First-principles data

ScMgRh4Ga2 (P4/mmm) by r²SCAN => electric field gradient V_zz at Sc -0.11 ×10²¹ V/m², EFG asymmetry parameter η at the Sc site 0.00, magnitude of the Sc quadrupole coupling constant 0.573 MHz, highest nuclear quadrupole resonance frequency of scandium 0.123 MHz, electric field gradient V_zz at Mg 0.05 ×10²¹ V/m², EFG asymmetry parameter η at the Mg site 0.00
Rb3TbY2Te6 (rubidium terbium yttrium telluride) (C2/m, No. 12) by r2SCAN+rVV10 => m_h* along b 0.38 m_e, a-axis hole mass m_h,a 0.38 m_e, hole effective mass perpendicular to the ab plane 2.5 m_e